potassium lithium aluminum hydride K2LiAlH6 in #166 | r2SCAN | wavenumber of the most intense Raman band: 1541 cm^-1 | area fraction of the most intense Raman line in per cent: 38 | scattering efficiency of the strongest Raman line: 150 ×10⁻⁹ per cm per sr | differential Raman cross section per unit volume summed over all lines: 400 ×10⁻⁹ per cm per sr | mean ε∞: 3.14
Ba3Sc2TeO9 in #186 | r2SCAN | wavenumber of the most intense Raman band: 698 cm^-1 | area fraction of the most intense Raman line in per cent: 25 | scattering efficiency of the strongest Raman line: 81 ×10⁻⁹ per cm per sr | differential Raman cross section per unit volume summed over all lines: 320 ×10⁻⁹ per cm per sr | mean ε∞: 3.97
Janus SnSeS | r2SCAN+rVV10 and r2SCAN | wavenumber of the most intense Raman band: 228 cm^-1 | area fraction of the most intense Raman line in per cent: 80 | scattering efficiency of the strongest Raman line: 9500 ×10⁻⁹ per cm per sr | differential Raman cross section per unit volume summed over all lines: 12000 ×10⁻⁹ per cm per sr | mean ε∞: 7.90
Y2GeMoO8 in #82 | r2SCAN | wavenumber of the most intense Raman band: 881 cm^-1 | area fraction of the most intense Raman line in per cent: 52 | scattering efficiency of the strongest Raman line: 840 ×10⁻⁹ per cm per sr | differential Raman cross section per unit volume summed over all lines: 1600 ×10⁻⁹ per cm per sr | mean ε∞: 4.36
SiSe in #36 | r2SCAN+rVV10 and r2SCAN | wavenumber of the most intense Raman band: 63 cm^-1 | area fraction of the most intense Raman line in per cent: 83 | scattering efficiency of the strongest Raman line: 50000 ×10⁻⁹ per cm per sr | differential Raman cross section per unit volume summed over all lines: 60000 ×10⁻⁹ per cm per sr | mean ε∞: 7.65
Ba5HfN4F2 in #38 | r2SCAN | wavenumber of the most intense Raman band: 139 cm^-1 | area fraction of the most intense Raman line in per cent: 28 | scattering efficiency of the strongest Raman line: 1600 ×10⁻⁹ per cm per sr | differential Raman cross section per unit volume summed over all lines: 5700 ×10⁻⁹ per cm per sr | mean ε∞: 5.40
strontium niobium oxide Sr5Nb4O15 in #165 | r2SCAN | wavenumber of the most intense Raman band: 787 cm^-1 | area fraction of the most intense Raman line in per cent: 40 | scattering efficiency of the strongest Raman line: 550 ×10⁻⁹ per cm per sr | differential Raman cross section per unit volume summed over all lines: 1400 ×10⁻⁹ per cm per sr | mean ε∞: 4.49
Cu2BeSiS4 in #121 | r2SCAN | wavenumber of the most intense Raman band: 378 cm^-1 | area fraction of the most intense Raman line in per cent: 40 | scattering efficiency of the strongest Raman line: 1300 ×10⁻⁹ per cm per sr | differential Raman cross section per unit volume summed over all lines: 3300 ×10⁻⁹ per cm per sr | mean ε∞: 6.58
Ge3(PO4)F3 in P1 | r2SCAN | wavenumber of the most intense Raman band: 62 cm^-1 | area fraction of the most intense Raman line in per cent: 10 | scattering efficiency of the strongest Raman line: 43 ×10⁻⁹ per cm per sr | differential Raman cross section per unit volume summed over all lines: 450 ×10⁻⁹ per cm per sr | mean ε∞: 2.92
TiW3 in Fm-3m | r2SCAN | wavenumber of the most intense Raman band: 158 cm^-1
Pr3WO6(BO3) in #173 | r2SCAN | wavenumber of the most intense Raman band: 820 cm^-1 | area fraction of the most intense Raman line in per cent: 18 | scattering efficiency of the strongest Raman line: 100 ×10⁻⁹ per cm per sr | differential Raman cross section per unit volume summed over all lines: 590 ×10⁻⁹ per cm per sr | mean ε∞: 4.15
rubidium thulium sulfide RbTmS2 in #166 | r2SCAN+rVV10 and r2SCAN | wavenumber of the most intense Raman band: 221 cm^-1 | mean ε∞: 4.48